r²SCAN+rVV10 gives monoclinic Rb6Cu4Pd5S12 [C2/m] a stabilisation energy of spiral magnetic order with respect to the lowest-energy collinear order of 1.4 meV per magnetic atom, a magnitude of the spin-spiral wave vector q of 234 ° per nm, a spin-spiral period of 15 Å and a spin-spiral turn angle between the closest neighbors that turn, measured from collinear alignment of 44 deg.